| Crystal | Space group | System | Theory | Remark | Result |
|---|---|---|---|---|---|
| Ca2BiVO6 | Cmc2_1 | - | r2SCAN | - | electron effective mass m* 14.00 m₀ |
| Au2AgCo2Zn2 | C2/m | - | r2SCAN | - | average nearest-neighbor distance at the 13-coordinate Co site 2.704 Å |
| TiFe6Al6 | Immm | - | r2SCAN | - | compression modulus 136 GPa |
| CaNb3S6 | P6_322 | - | r2SCAN | - | partial DOS of Ca 3d states at E_F per eV and Ca atom 0.10; partial DOS of Nb 4d states at E_F per eV and Nb atom 0.97; partial DOS of S 3p states at E_F per eV and S atom 0.097 |
| YZrZn3 | Cmcm | - | r2SCAN | - | partial DOS of Y 4d states at E_F per eV and Y atom 1.23; partial DOS of Zr 4d states at E_F per eV and Zr atom 1.54; partial DOS of Zn 3d states at E_F per eV and Zn atom 0.018 |
| AgCd2GaS4(110) with a cubic GaN(111)B overlayer, lattice match 2 | - | - | r2SCAN+rVV10 with HSE06 band edges | - | valence band offset E_v(GaN) − E_v(AgCd2GaS4) 0.568 eV; conduction band offset E_c(GaN) − E_c(AgCd2GaS4) 1.35 eV |
| VCrGa | I4mm | - | r2SCAN shifted to the HSE06 gap | - | long-wavelength refractive index 4.42; ε_inf 19.5; refractive index at 589 nm 5.86; optical birefringence (λ → ∞) 0.205; birefringence at 589 nm 0.733; absorption threshold for vertical transitions at α = 1 μm⁻¹ 1.62 eV |
| Sr2Ru2O7 | Fd-3m | - | r2SCAN | - | unscreened free-carrier plasma energy ħω_p 1.31 eV; fraction of incident sunlight absorbed by an opaque specimen 67 %; visible light transmittance of a 10 nm film 47 %; mean interband ε″ (800–2500 nm) 4.7 |
| Zr2Ni2Zn | Immm | - | r2SCAN | - | unscreened free-carrier plasma energy ħω_p 4.01 eV; minimum principal-axis bare plasma energy ħω_p,min 3.07 eV; first (lowest) plasmon energy 15.02 eV; Q_LSP (−ε′/ε″) at 633 nm 0.19; fraction of incident sunlight absorbed by an opaque specimen 39 %; visible light transmittance of a 10 nm film 24 % |
| Pt4Cu2In2B | I4/mmm | - | r2SCAN | - | ε_2 at 3 eV excluding the intraband (Drude) term 10; ε_2 at 5 eV excluding the intraband (Drude) term 8.5 |
| C18H30CdN4O6S2 | P-1 | (110) surface, ending in H (out of C3H) over H, H (out of CNH), C (out of CH), H, half a plane of H, H (out of CH), CN (out of CNH), CH, 2 H, OH3, 3 C (out of C3H) and C, from the bulk band edges | HSE06 | - | surface electron affinity (EA) 1.87 eV |
| Mg2CuGa6 | C2/m | - | r2SCAN | - | ε_2 at 3 eV excluding the intraband (Drude) term 13; ε_2 at 5 eV excluding the intraband (Drude) term 3.4 |
| lithium orthoniobate (Li3NbO4) | Pmn2_1 | - | r2SCAN shifted to the HSE06 gap | - | refractive index n_a at 589 nm 1.83; refractive index for 589 nm light polarised parallel to the b-axis 1.84; refractive index n in the crystallographic c direction at λ = 589 nm 1.84 |
| barium aluminosilicate (BaAl2Si2O8) | C2/c | (11-1) face, top layer AlSi, then 2 O | r2SCAN | - | Al surface-atom displacement along the outward normal, referenced to the slab center -0.54 Å; Si surface-atom displacement along the outward normal, referenced to the slab center -0.50 Å |
| PdRh2Te2 | Ibam | - | r2SCAN | - | ε_2 at 3 eV excluding the intraband (Drude) term 12; ε_2 at 5 eV excluding the intraband (Drude) term 6.4 |
| PdTaF6 | Fm-3m | - | LDA | - | volume 18.3 A^3/atom |
| TiNbGaC | P6_3/mmc | substitutionally disordered alloy | r2SCAN | - | heat of formation -0.75 eV atom⁻¹ |
| LaHfPd2 | P4/mmm | - | r2SCAN | - | electric field gradient V_zz at La -23.4 ×10²¹ V/m²; asymmetry parameter η of the La EFG tensor 0.00; magnitude of the La quadrupole coupling constant 116 MHz; highest La NQR frequency 25.0 MHz; electric field gradient V_zz at Hf 14.5 ×10²¹ V/m²; asymmetry parameter η of the Hf EFG tensor 0.00 |
| MgNiCu2 | I4/mmm | - | r2SCAN | - | optical reflectivity R at 450 nm 59 %; optical reflectivity R at 550 nm 63 %; optical reflectivity R at 633 nm 60 %; optical reflectivity R at 650 nm 60 % |
| SrPbSb2O4Cl2 | Amm2 | - | optB86b-vdW | - | heat of formation -1.94 eV atom⁻¹ |
| Sr2PdZn4Si3 | P-4m2 | - | r2SCAN | - | mean interband ε″ (800–2500 nm) 19 |
| SrCaSi | Pnma | - | r2SCAN | - | dimensionless Fröhlich coupling strength for electrons 0.521; electron polaron stabilization energy 15 meV; m*_pol (electron) 0.30 m₀; α_h 0.890; hole-polaron binding energy E_b 26 meV; average LO phonon energy 29 meV |
| Pr4MgCo | F-43m | - | r2SCAN | - | number of 5d electrons per praseodymium atom in filled states 2.4; occupied Pr 5d band centre relative to E_F -1.18 eV; number of 3d electrons per cobalt atom in filled states 7.9; occupied Co 3d band centre relative to E_F -1.52 eV |
| Sr2SnGe2 | P4/mbm | - | r2SCAN | metallic, and in good metals electrons carry most of the heat | K/G 1.58; longitudinal acoustic velocity 3.90 km/s; shear wave velocity 2.29 km/s; average acoustic velocity 2.54 km/s; θ_Debye 249 K; κ_ph,min 0.51 W m-1 K-1 |